Formula	Theory	Result
fcc Au(110)/fergusonite PrNbO₄(010), lattice match 3	r2SCAN+rVV10	minimum distance across the interface d_min 2.29 Å; interfacial dipole shift 0.682 eV
cubic VH₂(111)/tetragonal ZnSiAs₂(110)	r2SCAN+rVV10	minimum distance across the interface d_min 1.88 Å; interfacial dipole shift -0.215 eV
P-62m TaN(10-10) on F-43m AlAs(110)	r2SCAN+rVV10	minimum distance across the interface d_min 1.88 Å
fcc Pt(110)/cubic TlBr(110)	r2SCAN+rVV10	minimum distance across the interface d_min 2.48 Å; interfacial dipole shift 0.664 eV
monoclinic Ni₃Sn₄(100)/orthorhombic Ta₃N₅(001)	r2SCAN+rVV10	minimum distance across the interface d_min 1.97 Å; interfacial dipole shift 0.68 eV
hexagonal Cr₂AlC(0001)/trigonal Mg₃Nb₆O₁₁(11-20)	r2SCAN+rVV10	minimum distance across the interface d_min 1.92 Å; interfacial dipole shift 1.30 eV
fcc Au(100)/orthorhombic PtGeSe(010)	r2SCAN+rVV10	minimum distance across the interface d_min 2.50 Å; interfacial dipole shift -0.178 eV
tetragonal FePt(001)/cubic BaO(100)	r2SCAN+rVV10	minimum distance across the interface d_min 1.98 Å; interfacial dipole shift 3.48 eV
orthorhombic SrRuO₃(101)/c-BN(100)	r2SCAN+rVV10	minimum distance across the interface d_min 1.36 Å; interfacial dipole shift -0.00840 eV
Pm-3m VTc(111) on Fm-3m HfO2(111)	r2SCAN+rVV10	minimum distance across the interface d_min 1.88 Å; interfacial dipole shift -0.278 eV
Pnma Nb2C(100) on P-3m1 AgScSe2(10-12)	r2SCAN+rVV10	minimum distance across the interface d_min 2.42 Å; interfacial dipole shift -1.00 eV
Fm-3m Pt(100) on Cmcm CaPtO3(011)	r2SCAN+rVV10	minimum distance across the interface d_min 2.04 Å; interfacial dipole shift 0.308 eV
Cmcm YSi(111) on P21/c Bi2O3(010)	r2SCAN+rVV10	minimum distance across the interface d_min 1.74 Å; interfacial dipole shift 0.0450 eV
L10 MnPt(110)/orthorhombic InSbS₃(001)	r2SCAN+rVV10	minimum distance across the interface d_min 2.35 Å; interfacial dipole shift -0.07 eV
Fm-3m Au(111) on C2221 Y3TaO7(110)	r2SCAN+rVV10	minimum distance across the interface d_min 2.33 Å; interfacial dipole shift 1.19 eV
hexagonal Sr(0001)/hexagonal SrCuAs(11-20)	r2SCAN+rVV10	minimum distance across the interface d_min 3.16 Å; interfacial dipole shift -0.493 eV